DFT results

formula & space group & method & remark & result \\
\hline
Ag₈Pb & I4/mmm, No. 139 & r²SCAN & - & unit-cell volume (18 atoms) 332.7 Å³; volume per atom 18.48 Å³ \\
Li₃RhO₄ & Cmmm, No. 65 & r²SCAN & not the ground state & unit cell volume (Z = 2) 140.3 Å³; volume per atom 8.768 Å³ \\